{"formula": "ZrTaSn₂S₈", "sg": "C2/m", "xc": "PET-MAD-S 1.6 (machine-learned potential)", "E_f [eV atom⁻¹]": -1.0}
{"formula": "CoMnSc₂O₆", "sg": "P2₁/c", "xc": "r2SCAN+U", "mean atomic volume [Å³ per atom]": 10}